Computed values

[PBE] V2S5 (space group I4/mmm): unit cell volume (14 atoms) = 409.7 Å³, volume per atom = 29.26 Å³
[r2SCAN] L21 Ni2VSn: volume of the conventional unit cell = 217.9 Å³, number of atoms in the cell = 16